BiVSe2 (C2)
functional: DFT (r2SCAN)
magnetic moment: 0.00 μB per formula unit

Ba3LaTi4O12 (Im-3m)
functional: r2SCAN+U
remark: the magnetic order is undecided
magnetic moment: 1.0 μB per formula unit

MnNi2Zn (Pmmm)
functional: PBE+rVV10L
remark: another spin order may be lower
magnetic moment: 4.32 μB per formula unit

Cs2AgRhF6 (Fm-3m)
functional: r2SCAN+rVV10
magnetic moment: 0.00 μB per formula unit